Within DFT (LDA), MgZr2N (space group R-3m) is found to have a unit cell volume (hexagonal axes) of 206.7 Å³ and a number of atoms in the cell of 12.